| compound | space group | method | remark | result |
|---|---|---|---|---|
| orthorhombic YNiIr2Si2 | Imma | r2SCAN | - | magnetic moment per formula unit 0.00 μB |
| orthorhombic Fe2Cu4PtNi | Amm2 | PBEsol | another spin order may be lower | magnetic moment 6.67 μB per formula unit |
| orthorhombic Co5GaC2 | Immm | PBEsol | - | net moment 0.00 μB/formula unit |
| Ga2SbAs | I-42d | r2SCAN+rVV10 | - | magnetic moment per formula unit 0.00 μB |
| orthorhombic RbKMn2Cl6 | Cmmm | DD-r2SCANH | another spin order may be lower | magnetic moment per formula unit 10.0 μB |
| orthorhombic Si(NH3)H2I2 | Pmn2_1 | r2SCAN+D4 | - | total magnetic moment per formula unit 0.00 μB |
| orthorhombic Fe3Ni | Cmmm | MS0 | - | total magnetic moment 8.56 μB/formula unit |
| hexagonal MoVS2Se2 | P-6m2 | PBE+rVV10L | - | net moment 0.68 μB/formula unit |
| orthorhombic Ca4GeSeS4 | Pmn2_1 | r2SCAN | - | net magnetisation per formula unit 0.00 μ_B |
| PtCu2 | I41/amd | r2SCAN+rVV10 | - | magnetic moment 0.00 μB per formula unit |
| orthorhombic MnCu3Te2Se2 | Cmm2 | HSE06 | another spin order may be lower | total magnetic moment 2.08 μB per formula unit |
| monoclinic FeRuO3F2 | Cc | r2SCAN | - | total magnetic moment 0.00 μB per formula unit |
| monoclinic AlHTe2 | Pm | r2SCAN+D4 | - | net magnetic moment 0.00 μB/formula unit |
| monoclinic FeAu3Cu | C2/c | PBEsol | another spin order may be lower | magnetic moment per formula unit 3.16 μB |
| orthorhombic KNa4CrO4 | Pmn2_1 | r2SCAN | another spin order may be lower | total magnetic moment 3.0 μB/formula unit |
| orthorhombic La3CoNi2Hg | Cmcm | PBE | - | magnetic moment per formula unit 0.00 μB |